Computed values

amorphous Si73Zr12Ti9B6 oxide by r2SCAN+rVV10 (remark: a learned potential made the glass) → average Born dynamical charge of boron 2.33 e, average Born dynamical charge of oxygen -1.77 e, average Born dynamical charge of silicon 3.40 e, average Born dynamical charge of titanium 3.77 e, average Born dynamical charge of zirconium 4.32 e